With r2SCAN, we obtain for monoclinic MgTi$_{2}$Ta$_{2}$N$_{6}$ (magnesium titanium tantalum nitride) in C2 a volume of the unit cell of 236.5 Å³ and a number of atoms in the cell of 22.

With r2SCAN, we obtain for cubic TiIrZn$_{2}$ intermetallic in F-43m a volume of the unit cell of 228.2 Å³ and a number of atoms in the cell of 16.

With SevenNet-0 (machine-learned potential), we obtain for cubic TaCo$_{2}$ intermetallic in Fd-3m a cell volume V of 305.1 Å³ and a number of atoms in the cell of 24.

With SCAN, we obtain for tetragonal TiNiSi (titanium nickel silicide) in P4/nmm a unit cell volume of 78.50 Å³, a number of atoms in the cell of 6 and a volume per atom of 13.08 Å³.